First-principles data

When the (0001) surface plane of ThNF (R3̄m, No. 166) is calculated with DD-RSH-CAM, with the vacuum from r²SCAN, the surface ionisation energy by DD-RSH-CAM is 5.10 eV and the surface electron affinity by DD-RSH-CAM is 1.17 eV.